DFT results

Calculations on CrV4O5 in C2/m with r2SCAN+U yield a unit cell volume of 213.4 Å³ and a number of formula units Z of 2.
With r²SCAN, we obtain for Nb3Mo2Rh in P4/mmm a unit cell volume (Z = 1) of 98.85 Å³.
Calculations on CoAgAl2 in P3m1 with PBEsol yield a unit cell volume of 173.3 Å³ and a number of formula units Z of 3.
With r²SCAN, we obtain for Si3BN5 in R-3 a volume of the conventional unit cell (hexagonal axes, 162 atoms) of 1617 Å³ and a volume per atom of 9.980 Å³.
With r2SCAN+SOC, we obtain for MgGa2Al2 in I4/mmm a volume of the unit cell (Z = 2) of 185.9 Å³ and a volume per atom of 18.59 Å³.
With HSE06, we obtain for Cd5HgS4Te2 in P3m1 a volume of the conventional unit cell of 344.0 Å³ and a number of atoms in the cell of 12.
Calculations on Mg2OS in Pmmn with r²SCAN yield a volume of the unit cell of 110.8 Å³ and a number of formula units Z of 2.
Calculations on TiMo3N4 in P-6m2 with r²SCAN yield a unit cell volume of 79.28 Å³ and a number of atoms in the cell of 8.
Calculations on omega-phase Nb with SCAN yield a volume of the unit cell of 54.59 Å³ and a number of atoms in the cell of 3.
With rVV10, we obtain for CBr2OS in P21/c a volume of the conventional unit cell (Z = 4) of 469.2 Å³.
Calculations on NbON in I41md with r2SCAN+rVV10 yield a cell volume (Z = 4) of 157.0 Å³.
With PBE, we obtain for GeAlAsSe in P4/mmm a volume of the unit cell (4 atoms) of 81.14 Å³ and a volume per atom of 20.28 Å³.
Calculations on GaNbO4 in Pnc2 with r²SCAN yield a cell volume of 128.1 Å³ and a number of formula units Z of 2.
With PBE, we obtain for Zr5Sn2S12 in P-3m1 a cell volume V (Z = 1) of 533.1 Å³.
Calculations on YNiZn in P63/mmc with r²SCAN yield a unit-cell volume (6 atoms) of 109.9 Å³.
Calculations on In3P2Sb in Cmc2_1 with HSE06 yield a cell volume (Z = 4) of 685.0 Å³ and a volume per atom of 28.54 Å³.
Calculations on Au2InSi3 in P-4m2 with SOGGA yield a cell volume V of 113.9 Å³ and a number of formula units Z of 1.
Calculations on CaMnAsBi in I4/mmm with PET-OMat-S (machine-learned potential) yield a volume of the unit cell of 393.3 Å³ and a number of formula units Z of 4.
Calculations on Sc6MoAs2 in P-62m with r²SCAN yield a unit-cell volume (9 atoms) of 185.8 Å³ and a volume per atom of 20.65 Å³.
Calculations on Mg6CdO7 in I4/mmm with r²SCAN yield a unit cell volume of 280.1 Å³ and a number of atoms in the cell of 28.
Calculations on TaCu in R-3m with vdW-DF3-opt1 yield a cell volume (hexagonal axes) of 90.24 Å³, a number of atoms in the cell of 6 and a volume per atom of 15.04 Å³.
With MS2, we obtain for HfV2N3 in P-6m2 a unit-cell volume (Z = 2) of 113.7 Å³.
Calculations on LaAl2Pb2 in P-3m1 with PBE yield a conventional cell volume of 144.9 Å³ and a number of formula units Z of 1.
With r²SCAN, we obtain for CuAl3Te5 in P1 a unit cell volume (Z = 1) of 270.6 Å³ and a volume per atom of 30.07 Å³.